First-principles data

Compound; Symmetry; Method; Result
tetragonal FeMo₄; No. 87; PBEsol; "conventional cell volume 145.4 Å³; number of formula units Z 2; volume per atom 14.54 Å³"
monoclinic Pt₃PdZr₄Ge₄; No. 6; r2SCAN; "unit-cell volume 205.5 Å³; number of formula units Z 1"
tetragonal ScAsO₄; No. 82; MACE-MPA-0 (machine-learned potential); volume of the conventional unit cell (Z = 2) 260.6 Å³
θ-CuAl₂; No. 140; r2SCAN; "conventional cell volume 172.5 Å³; number of atoms in the cell 12"
orthorhombic Sb₂SiO₅; No. 36; r²SCANh; "cell volume (32 atoms) 437.4 Å³; volume per atom 13.67 Å³"
trigonal Ga₆Sc₅YO₁₈; No. 143; MACE-MPA-0 (machine-learned potential); cell volume (Z = 1) 344.5 Å³
tetragonal PdKTe; No. 129; r²SCAN+rVV10; "cell volume 165.7 Å³; number of formula units Z 2; volume per atom 27.62 Å³"
rhombohedral Zn₅Cd₃Se₄Te₄; No. 160; PET-OMAD-S (machine-learned potential); "unit cell volume (hexagonal axes) 1312 Å³; number of formula units Z 3; volume per atom 27.33 Å³"
YBi2O4Cl; P4/mmm; PET-OMat-S (machine-learned potential); unit cell volume (8 atoms) 138.0 Å³
rhombohedral PtRh₃Ni₃; No. 148; r2SCAN; cell volume V (hexagonal axes, Z = 6) 539.3 Å³
tetragonal Pt₃Ti; No. 139; r2SCAN; "cell volume 120.9 Å³; number of atoms in the cell 8"
orthorhombic Ga₄NbZr; No. 63; r2SCAN; "unit cell volume 808.8 Å³; number of atoms in the cell 48; volume per atom 16.85 Å³"
SnWS4; P-6m2; rev-vdW-DF2; unit cell volume (6 atoms) 121.0 Å³
monoclinic NaHF₅B; No. 5; r2SCAN; "unit cell volume 372.2 Å³; number of atoms in the cell 32"
thortveitite-type In2Ge2O7; C2/m; r²SCAN+rVV10; "cell volume V 284.0 Å³; number of atoms in the cell 22; volume per atom 12.91 Å³"
triclinic CoSbF₆; No. 1; r²SCAN+U+rVV10; conventional cell volume (16 atoms) 207.0 Å³
RuRh; Pmma; MACE-MPA-0 (machine-learned potential); "cell volume 55.55 Å³; number of formula units Z 2"
hexagonal Mg₁₄YLa; No. 187; r2SCAN; "volume of the unit cell 398.4 Å³; number of atoms in the cell 16"
orthorhombic Mg₄₄Ba₅P₁₀; No. 65; r2SCAN; volume of the conventional unit cell (118 atoms) 2739 Å³
hexagonal CdO; No. 194; r2SCAN; "unit cell volume (4 atoms) 62.07 Å³; volume per atom 15.52 Å³"
monoclinic Lu₄N₂TeSSe; No. 8; PBEsol; "unit-cell volume (18 atoms) 380.1 Å³; volume per atom 21.12 Å³"
rhombohedral BiNbLi₂O₆; No. 148; optPBE-vdW; cell volume V (hexagonal axes, 30 atoms) 348.4 Å³
double perovskite TaAlCa₂O₆; -; HSE06; "unit cell volume 221.2 Å³; number of formula units Z 2"
tetragonal ordered Sc₀.₆Ga₀.₄N; No. 139; r2SCAN; volume of the conventional unit cell (20 atoms) 214.1 Å³
Nb2MoRu; Fm-3m; r2SCAN; "cell volume 258.9 Å³; number of atoms in the cell 16"
SrNi4Si; Pmma; r2SCAN; "cell volume V 170.0 Å³; number of atoms in the cell 12"
Y4Ag2InGa; R-3m; PET-OMat-S (machine-learned potential); "unit cell volume (hexagonal axes) 593.0 Å³; number of formula units Z 3"
CaSnO3; Cmcm; rigid-ion Morse (force field); "unit cell volume (20 atoms) 243.2 Å³; volume per atom 12.16 Å³"
tetragonal MgCu₂GeSe₄; No. 121; HSE06+D3; "cell volume V 349.3 Å³; number of formula units Z 2"
tetragonal TlLi₂S₂; No. 139; PBE; "cell volume V 198.2 Å³; number of atoms in the cell 10"
tetragonal Fe₃VTi₂C; No. 141; r2SCAN; "unit-cell volume 688.2 Å³; number of formula units Z 8; volume per atom 12.29 Å³"
rhombohedral Ga₃ScO₆; No. 146; MACE-MPA-0+D3(BJ) (machine-learned potential); "unit cell volume (hexagonal axes) 308.5 Å³; number of formula units Z 3"